Simulation summary

Within HSE06, on the structure from r²SCAN+rVV10, of the electrons alone, at long wavelengths, galena (lead monosulfide) in Fm-3m is found to have a HSE06 birefringence of 0.000 and a HSE06 refractive index of 3.654. In the lab, it shows a refractive index of 4.3 (galena, single crystal, absorbing crystal).